Calculated properties

Compound	Space group	Functional	Result
orthorhombic BiNbSe$_4$	Cmmm	PBEsol	unit cell volume (12 atoms) 329.6 Å³; volume per atom 27.47 Å³
Li4AgAu3O4	C2/m	PBEsol	unit cell volume (Z = 2) 296.0 Å³; volume per atom 12.33 Å³
orthorhombic W$_2$O$_3$Cl$_4$	Pnnm	r2SCAN+rVV10	unit cell volume (Z = 2) 360.0 Å³
ScNbO4	P-4m2	PBE	unit cell volume (Z = 1) 65.06 Å³
Nb5S4	I4/m	PET-MAD-S 1.6 (machine-learned potential)	unit cell volume (Z = 2) 312.4 Å³; volume per atom 17.36 Å³
CrCmO3	R-3c	r2SCAN+U	unit cell volume (hexagonal axes, 30 atoms) 341.4 Å³
orthorhombic C$_8$O$_4$Se$_2$	Pnnm	r2SCAN+D3(BJ)	unit cell volume (Z = 2) 415.0 Å³
Cs2Zn3N2S	P6/mmm	LDA	unit cell volume 217.2 Å³; number of formula units Z 1
orthorhombic Zr$_2$ZnC	Cmcm	PET-OMAD-S (machine-learned potential)	unit cell volume (16 atoms) 253.8 Å³
rhombohedral Dy$_6$MoO$_{12}$	R$\bar{3}$	r²SCAN	unit cell volume (hexagonal axes) 764.4 Å³; number of atoms in the cell 57; volume per atom 13.41 Å³
beta-MgCl$_2$	P$\bar{3}$m1	PBE+D3(BJ)	unit cell volume 66.21 Å³; number of atoms in the cell 3
Th3P4-type Zr$_3$N$_4$	-	r2SCAN0	unit cell volume (28 atoms) 307.2 Å³